Within r2SCAN meta-GGA, Ag3CuS2 in I41/a is found to have an isochoric heat capacity (50 K) of 75.6 J/(mol K), an isochoric heat capacity (100 K) of 107.4 J/(mol K), an isochoric heat capacity (200 K) of 133.8 J/(mol K), an isochoric heat capacity (298 K) of 141.6 J/(mol K), an isochoric heat capacity (600 K) of 147.6 J/(mol K) and an isochoric heat capacity (1000 K) of 148.8 J/(mol K). Within r2SCAN+U, Ba$_3$YFe$_2$O$_9$ in P3m1 is found to have an isochoric heat capacity (50 K) of 68 J/(mol K), an isochoric heat capacity (100 K) of 150 J/(mol K), an isochoric heat capacity (200 K) of 256 J/(mol K), an isochoric heat capacity (298 K) of 306 J/(mol K), an isochoric heat capacity (600 K) of 354 J/(mol K) and an isochoric heat capacity (1000 K) of 366 J/(mol K). SrMg$_{14}$NiO$_{16}$ in P4/mmm was studied in r2SCAN+U, where its isochoric heat capacity (50 K) equals 32 J/(mol K), its isochoric heat capacity (100 K) equals 182 J/(mol K), its isochoric heat capacity (200 K) equals 470 J/(mol K), its isochoric heat capacity (298 K) equals 614 J/(mol K), its isochoric heat capacity (600 K) equals 742 J/(mol K) and its isochoric heat capacity (1000 K) equals 778 J/(mol K). Na3Ca2BiO6 in Fddd was studied in r2SCAN meta-GGA, where its isochoric heat capacity (50 K) equals 32 J/(mol K), its isochoric heat capacity (100 K) equals 108 J/(mol K), its isochoric heat capacity (200 K) equals 209 J/(mol K), its isochoric heat capacity (298 K) equals 251 J/(mol K), its isochoric heat capacity (600 K) equals 286 J/(mol K) and its isochoric heat capacity (1000 K) equals 294 J/(mol K). Pt$_2$Te$_3$ in R$\bar{3}$m was studied in r2SCAN+rVV10, where its isochoric heat capacity (50 K) equals 50.5 J/(mol K), its isochoric heat capacity (100 K) equals 94.0 J/(mol K), its isochoric heat capacity (200 K) equals 115.5 J/(mol K), its isochoric heat capacity (298 K) equals 120.5 J/(mol K), its isochoric heat capacity (600 K) equals 123.5 J/(mol K) and its isochoric heat capacity (1000 K) equals 124.5 J/(mol K). Within r2SCAN+U, Rb$_3$MnO$_3$ in P2$_1$/c is found to have an isochoric heat capacity (50 K) of 57.4 J/(mol K), an isochoric heat capacity (100 K) of 100.1 J/(mol K), an isochoric heat capacity (200 K) of 137.9 J/(mol K), an isochoric heat capacity (298 K) of 154.0 J/(mol K), an isochoric heat capacity (600 K) of 168.7 J/(mol K) and an isochoric heat capacity (1000 K) of 172.2 J/(mol K). Within r2SCAN+rVV10, SrSnS$_2$ in P2$_1$/c is found to have an isochoric heat capacity (50 K) of 34.0 J/(mol K), an isochoric heat capacity (100 K) of 65.6 J/(mol K), an isochoric heat capacity (200 K) of 88.0 J/(mol K), an isochoric heat capacity (298 K) of 94.0 J/(mol K), an isochoric heat capacity (600 K) of 98.4 J/(mol K) and an isochoric heat capacity (1000 K) of 99.2 J/(mol K). Within r2SCAN meta-GGA, SrGaS$_3$ in P$\bar{1}$ is found to have an isochoric heat capacity (50 K) of 36.5 J/(mol K), an isochoric heat capacity (100 K) of 72.0 J/(mol K), an isochoric heat capacity (200 K) of 103.0 J/(mol K), an isochoric heat capacity (298 K) of 113.5 J/(mol K), an isochoric heat capacity (600 K) of 121.5 J/(mol K) and an isochoric heat capacity (1000 K) of 123.5 J/(mol K).